Calculated properties

At the r²SCAN level, CoFe2Zr3 [#65] shows a heat of formation of -0.13 eV per atom.